1. CaInSeS (space group R3m, No. 160): SevenNet-0 (machine-learned potential) volume of the unit cell (hexagonal axes, Z = 3) 305.6 Å³
2. Cu$_2$InTeS$_2$ (space group Cc, No. 9): r2SCAN volume of the unit cell 537.6 Å³, number of atoms in the cell 24
3. Ga$_2$BP$_3$ (space group Imm2, No. 44): PBEsol volume of the unit cell 202.3 Å³, number of formula units Z 2
4. Pt4TiSi3 (space group Pm): WC volume of the unit cell 123.9 Å³, number of atoms in the cell 8